formula; space group; theory; E_mix (ref. Pb5SeTe4 and Sn5SeTe4, both C2/m) [meV/atom]
Pb4SeSnTe4; C2/m, #12; revPBE0; -0.659